Computed values

We ran r²SCAN on the (001) surface of monoclinic HfO2 (space group P21/c) (ending in O over O and Hf, from the bulk band edges) and found that its surface ionization potential is 7.65 eV.
We ran r²SCAN on a sheet of CdSn5O6 (remark: doubtful) and found that its ionization potential is 5.00 eV.
We ran r2SCAN+rVV10 on the (001) Cs1 In4 Se6 Tl3 surface (space group C2/m, no. 12) and found that its surface ionization potential is 3.85 eV.
We ran HSE06 on the (001) O2 Si1 surface (space group P2₁/c, no. 14) (4.1 Å film) and found that its surface ionization potential is 9.55 eV. In the lab, O2 Si1 (amorphous) shows a surface ionisation energy of 9.4 eV.